Computed values

Crystal, Space group, System, Method, Remark, Result
triclinic C16H4N2S2F6, P-1, -, r2SCAN+rVV10, -, quadrupole coupling size (S) 27.5 MHz; highest NQR line (S) 14.9 MHz
monoclinic LaBi3Se6, P21/m, Fe atom occupying a La lattice site (Fe_La), r2SCAN+rVV10 with HSE06 band edges, -, unpaired electrons (charge 0) 5; unpaired electrons (charge -1) 4; unpaired electrons (charge -2) 3
monoclinic Pb2PtBr8, C2/m, -, r2SCAN+rVV10 shifted to the HSE06 gap, -, refractive index at 589 nm (at 19° from a) 2.48; refractive index at 589 nm (along b) 2.55; refractive index at 589 nm (at 22° from c) 2.70
triclinic K2MgMo2O8·2H2O, P-1, -, r2SCAN+rVV10, -, bulk modulus 40 GPa
HfSnS3, Pnma, -, r2SCAN with spin–orbit coupling, "The undoped crystal's own electrons and holes change the coefficient by 10 μV/K or more up to 10¹⁸ per cm³ at 900 K, and the second set's often at heavier doping and lower temperature too. Those values hang on the gap, and on giving electrons and holes the same relaxation time. r2SCAN usually makes a gap too narrow. HSE06 gives these bands a gap of 1.67 eV", undoped Seebeck coefficient with scattering by density of states (600 K) 223 μV/K; undoped Seebeck coefficient with scattering by density of states (900 K) 20 μV/K
orthorhombic Y3Ni2Ge7, Cmmm, -, r2SCAN, -, mean Bader charge (Y) 1.66 e; mean Bader charge (Ni) -0.52 e; mean Bader charge (Ge) -0.56 e
triclinic K2Mg(H2P2O7)2·2H2O, P-1, conduction electrons, HSE06 with spin–orbit coupling, -, Seebeck coefficient at 900 K (doping 1e+18 per cm³) -553 μV/K; Seebeck coefficient at 900 K (doping 1e+19 per cm³) -356 μV/K; Seebeck coefficient at 900 K (doping 1e+20 per cm³) -171 μV/K
Cu13Ge3WS16, P-43n, -, r2SCAN, -, "band centre from the Fermi level (filled shells, W 5d) -4.63 eV; electrons per atom (filled shells, S 3p) 4.7; band centre from the Fermi level (filled shells, S 3p) -4.27 eV"
rhombohedral Eu3SbO6, R-3, -, r2SCAN, -, nearest neighbours (Sb–O) 2.01 Å; nearest neighbours (Eu–O) 2.36 Å
triclinic Y6BeBr10, P-1, -, r2SCAN+rVV10, -, resistivity times mean free path along worst axis 102 ×10⁻¹⁶ Ω m²; spin polarisation of current -14 %
brownmillerite Sr2In2O5, Ima2, "interstitial Sr, in the growth that favours it most", r2SCAN with HSE06 band edges, further charges may be stable, formation energy with Fermi level at valence band top (charge +2) -1.24 eV
tetragonal Sr3Ca12La, P4/mmm, -, r2SCAN, -, nearest neighbours (Ca–Ca) 3.88 Å; nearest neighbours (Ca–La) 3.88 Å; nearest neighbours (Sr–Ca) 4.02 Å
BaAu2Si2, P4/nmm, -, r2SCAN, -, permittivity at 633 nm (ε1) -2.9; permittivity at 633 nm (ε2) 13
C16H12CdN6S4, P21/c, -, r2SCAN+rVV10, -, mean electron effective mass 8.90 electron masses
Zn2SnGeAs4, I-4, "(100) surface, 5.7 Å film", BEEF-vdW, doubtful: it includes the strain energy of another functional's geometry, surface energy 0.68 J/m²
trigonal NaInTiF6, P312, -, PBEsol, doubtful, mean electron effective mass 5.10 electron masses